Simulation summary

compound  symmetry  functional  result
Pd₂La₂Ca  P4/mbm  PET-OMAD-S (machine-learned potential)  volume of the conventional unit cell (Z = 2) 261.8 Å³
Nb₃NaK₂Se₉  P3m1  GGA-PBEsol  volume of the conventional unit cell 404.7 Å³; number of formula units Z 1
AlInN₂  Cm  PET-OMat-S (machine-learned potential)  volume of the conventional unit cell 210.3 Å³; number of atoms in the cell 16
C₂₀Sb₃O₂F₅  P1  r2SCAN+rVV10  volume of the conventional unit cell (Z = 1) 396.6 Å³
CaCl2  P42/mnm  PET-MAD-S 1.6 (machine-learned potential)  volume of the conventional unit cell (6 atoms) 171.5 Å³; volume per atom 28.58 Å³
TiWNb₂O₈  Cmmm  GGA-PBEsol  volume of the conventional unit cell 269.0 Å³; number of formula units Z 2
WMoC₂  P-6m2  HSEsol  volume of the conventional unit cell 40.26 Å³; number of atoms in the cell 4
Zn₃Mg₂O₅  R-3m  rigid-ion Morse (force field)  volume of the conventional unit cell (hexagonal axes) 277.2 Å³; number of atoms in the cell 30
BeAl2C2  P63/mmc  GGA-PBE  volume of the conventional unit cell (10 atoms) 102.6 Å³
PbMgCdO4  Imma  r²SCAN  volume of the conventional unit cell 376.3 Å³; number of atoms in the cell 28
Fe₄Li₅Na₃O₁₂  C2  r2SCAN+U  volume of the conventional unit cell 454.6 Å³; number of formula units Z 2
BSF  Amm2  rVV10  volume of the conventional unit cell 102.9 Å³; number of atoms in the cell 6
ZrPtAl  P-62m  PBEsol+SOC  volume of the conventional unit cell (Z = 3) 156.5 Å³
La₄SbBi₃  Pm-3m  AM05  volume of the conventional unit cell (8 atoms) 279.7 Å³
thortveitite-type In₂Ge₂O₇  C2/m  BEEF-vdW  volume of the conventional unit cell (Z = 2) 299.6 Å³; volume per atom 13.62 Å³
AlAgMg₂S₄  I-42m  LDA  volume of the conventional unit cell (Z = 2) 340.6 Å³
AgPt₄Pd₅  P4/mmm  r²SCAN  volume of the conventional unit cell (Z = 1) 152.6 Å³
Ag₂CaGe₂  Fmmm  r²SCAN  volume of the conventional unit cell 407.2 Å³; number of formula units Z 4
Ir₂CsSb₂  I4/mmm  r2SCAN+rVV10  volume of the conventional unit cell (10 atoms) 272.9 Å³; volume per atom 27.29 Å³
AlCo₃B₂  P6₄22  GGA-PBE  volume of the conventional unit cell (Z = 3) 171.5 Å³
nevskite (BiSe)  -  PBE+D3(BJ)  volume of the conventional unit cell (Z = 6) 348.3 Å³
Ge₃Si₁₃  R3m  GGA-PBEsol  volume of the conventional unit cell (hexagonal axes) 983.8 Å³; number of atoms in the cell 48
MnFe5RhPt  P4mm  r²SCAN  volume of the conventional unit cell (Z = 1) 103.8 Å³; volume per atom 12.97 Å³
InNbO4  P2/c  SevenNet-l3i5+D3(BJ) (machine-learned potential)  volume of the conventional unit cell 148.7 Å³; number of atoms in the cell 12